First-principles data

According to r2SCAN+rVV10, the ZrN (100)–1L ZrNCl interface has a work of separation without relaxation of 1.34 J/m2, an equilibrium interlayer distance d_eq of 2.77 Å, a contact work function of 2.14 eV and a change in vacuum level upon adsorption of the 2D material of 2.36 eV.

According to r2SCAN+U+rVV10 shifted to the HSE06 gap, WSn2F8 [C2/m, #12] has a static refractive index n(0) of 1.78, a high-frequency dielectric constant of 3.16, an index of refraction at 589 nm of 1.85, a long-wavelength refractive-index anisotropy of 0.091, a birefringence (λ = 589 nm) of 0.149 and a direct absorption onset at α = 1 μm⁻¹ of 3.15 eV.

At the r²SCAN level, Al4NiCaGe2 [R-3m, #166] (spin-orbit: if heavy) shows a r2SCAN resistivity of a square wire of width 8 nm at 300 K, including any spin-orbit correction of 36.2 μΩ cm.

At the r2SCAN with HSE06 band edges level, Cd on Ag's site in AgPO3 [P21/c] (in the growth that favours it most) shows a formation energy E_f of the defect with charge -1 for a Fermi level at the top of the valence band of 5.89 eV.

According to PET-OMAD-S (machine-learned potential), V5ZrN6 [P-3m1, #164] has a lowest ω_opt(Γ) (< 0 if imaginary) of -188.1 cm-1.

According to r²SCAN, ScY4Se4 [I4/m, #87] has a d ln M/d ln V of 1.36 and a K of 73.8 GPa.

According to HSE, Cs3YbS3O12 [Cc, #9] has a calculated direct band gap of 4.40 eV.

At the r2SCAN+rVV10 level, NbI5Br [Cm, #8] shows a formation energy of -0.42 eV/atom.

According to r2SCAN+SOC, NiO2 [P63/mmc, #194] has a valence-band spin splitting Δ_v of 0.00 meV, a valence-band linear Rashba/Dresselhaus spin-splitting coefficient of 0.00 eV Å, a conduction band spin-splitting energy of 0.00 meV and a spin-splitting strength α in the conduction band of 0.00 eV Å.

According to r²SCAN, IrHfInO6 [P42nm, #102] has a number of 5s electrons per indium atom in filled states of 0.5, a normalized first moment of the occupied In 5s projected density of states about the VBM of -5.78 eV, a number of 5p electrons per indium atom in filled states of 0.7, a normalized first moment of the occupied In 5p projected density of states about the VBM of -4.47 eV, a number of 5d electrons per hafnium atom in filled states of 1.6 and a normalized first moment of the occupied Hf 5d projected density of states about the VBM of -4.25 eV.

At the r2SCAN+U level, spinel In2MnO4 shows a formation energy of -1.95 eV/atom.

At the r2SCAN+rVV10 level, PuAlBa2S5 [Cmc21, #36] shows a formation energy of -2.08 eV/atom.

According to r²SCAN, NiPS [P213, #198] has a number of 3d electrons per nickel atom in filled states of 8.7, an E_F-referenced center of mass of the occupied Ni 3d partial DOS of -3.09 eV, a number of 3p electrons per phosphorus atom in filled states of 3.4, an E_F-referenced center of mass of the occupied P 3p partial DOS of -4.72 eV, a number of 3p electrons per sulfur atom in filled states of 4.5 and an E_F-referenced center of mass of the occupied S 3p partial DOS of -5.09 eV.

At the r²SCAN level, Mg2NiRuAs2 [Ibam] shows an intensity reflection coefficient at 450 nm of 37 %, an intensity reflection coefficient at 550 nm of 33 %, an intensity reflection coefficient at 633 nm of 35 % and an intensity reflection coefficient at 650 nm of 37 %.

According to MEAM (force field), L12 Pt3V (uniaxial strain ε = +1% along [111]) has a lowest ω_opt(Γ) (< 0 if imaginary) of 123.1 cm-1.

At the r2SCAN+U level, VCoBiO5 [P-1, #2] shows a Co spin moment magnitude (with SOC) of 2.59 Bohr magnetons.

According to GFN1-xTB (tight binding), Ti3NbN4 [Pmmm, #47] has a lowest ω_opt(Γ) (< 0 if imaginary) of 72.52 cm-1.

According to r²SCAN, AlZnPd6 [Cmmm, #65] has a volume-specific absorption cross-section σ_abs/V of a small sphere in H₂O (400–700 nm) of 18 μm²/μm³ and a volume-specific absorption cross-section σ_abs/V of a small sphere in H₂O (700–1350 nm) of 5.0 μm²/μm³.

According to PET-OMat-S (machine-learned potential), AgAlSnS4 [I-4] (-0.8% biaxial strain in the (001) plane) has an E(ε) − E(0) of 0.319 meV per atom and an average in-plane stress (tensile positive) of -0.255 GPa.

According to Stillinger-Weber (force field), ordered Hg0.4Zn0.6S0.4Te0.6 [Imm2, #44] (uniaxial strain ε = +2% along [100]) has a volume per atom of 26.8 Å³/atom.

According to r2SCAN+rVV10, the Sn15CH64 (-111) surface [P1, #1] has a specific surface energy of 0.10 J/m2.

At the r²SCAN level, SnMg4N4 [P-1, #2] shows an E_above_hull of 61 meV per atom, an atomisation energy per atom of 3.92 eV/atom, a density of 3.98 g/cc and a formation energy per atom including spin-orbit coupling of -0.672 eV/atom.

At the r2SCAN+SOC level, Os3YB2 [P6/mmm, #191] shows a volume per atom of 13.3 Å³/atom.

At the r2SCAN+rVV10 level, AlLaTe3 [C2/m, #12] shows an average phonon frequency of the La atoms of 95 cm-1, an average phonon frequency of the Al atoms of 270 cm-1 and an average phonon frequency of the Te atoms of 98 cm-1.

According to r²SCAN, SnNb2Zr [Cmcm, #63] has a number of 5p electrons per tin atom in filled states of 3.0 and an E_F-referenced center of mass of the occupied Sn 5p partial DOS of -2.80 eV.

At the r²SCAN level, PtAl2 on ZnTe(001) shows an interfacial energy of 0.92 J/m2.

According to r²SCAN, PtCa2Ba [Cmcm, #63] has an intensity reflection coefficient at 450 nm of 39 %, an intensity reflection coefficient at 550 nm of 53 %, an intensity reflection coefficient at 633 nm of 57 % and an intensity reflection coefficient at 650 nm of 58 %.

According to r²SCAN, NbFeRuGa [F-43m] has an average on-site force constant of Nb of 231 N/m, an average on-site force constant of Fe of 159 N/m, an average on-site force constant of Ru of 244 N/m and an average on-site force constant of Ga of 153 N/m.

According to r2SCAN+SOC, ordered In0.5Al0.5Sb [I-42d, #122] (remark: The undoped crystal's own electrons and holes change the coefficient by 10 μV/K or more up to 10¹⁸ per cm³ at 900 K, and the second set's often at heavier doping and lower temperature too. Those values hang on the gap, and on giving electrons and holes the same relaxation time. r2SCAN usually makes a gap too narrow. HSE06 gives these bands a gap of 1.15 eV) has a relaxation-time-normalized electrical conductivity of the undoped crystal at 600 K of 0.00063 ×10¹⁸ per Ω m s and a relaxation-time-normalized electrical conductivity of the undoped crystal at 900 K of 0.027 ×10¹⁸ per Ω m s.

According to r²SCAN, InGeF7 [P21] has a static dielectric constant ε_0 of 7.7.

According to HSE06+SOC, electron carriers in BiPdLa [F-43m, #216] has a thermoelectric power at 600 K and a carrier density of 1e+18 cm⁻³ of -1 uV/K, a thermoelectric power at 600 K and a carrier density of 1e+19 cm⁻³ of -204 uV/K, a thermoelectric power at 600 K and a carrier density of 1e+20 cm⁻³ of -260 uV/K and a thermoelectric power at 600 K and a carrier density of 1e+21 cm⁻³ of -87 uV/K.

According to HSE, neutral V_S (site 1 of 3) in ordered ZnS0.375Se0.625 [R3m, #160] (48-site supercell) has a mean outward relaxation of the nearest neighbours around the defect of -0.186 Å and a greatest distance moved by any host atom of 0.618 Å.